First-principles data

| compound | symmetry | system | method | PBEsol harmonic phonon heat capacity C_V at 298 K [J/(mol K)] |
|---|---|---|---|---|
| KGa₂ | Imma, No. 74 | - | PBEsol, harmonic, at constant volume | 72.9 |
| Ag₂Te₃Se | P3̄m1, No. 164 | - | PBEsol, harmonic, at constant volume | 147.0 |
| ThSnSe | P4/nmm, No. 129 | - | PBEsol, harmonic, at constant volume | 72.6 |
| BaSiN2 | Cmce | - | PBEsol, harmonic, at constant volume | 70.4 |
| NdInS₂ | Fd3̄m, No. 227 | - | PBEsol, harmonic, at constant volume | 95.6 |
| Tb₂MnN₃ | Immm, No. 71 | - | PBEsol, harmonic, at constant volume | 120.0 |
| Na2BaAg2Se3 | P-4m2 | element: Ba | PBEsol, harmonic, at constant volume | 192.8 |
| MgCN₂ (magnesium cyanamide) | R3̄m, No. 166 | - | PBEsol, harmonic, at constant volume | 64.8 |
| delafossite CuRhO2 | R-3m | element: Cu | PBEsol, harmonic, at constant volume | 74.4 |
| Li₂RhIn | F4̄3m, No. 216 | - | PBEsol, harmonic, at constant volume | 88.4 |
| CuAu-type NaBi | - | - | PBEsol, harmonic, at constant volume | 48.8 |
| SrHgSbH | P3m1 | element: Sr | PBEsol, harmonic, at constant volume | 83.6 |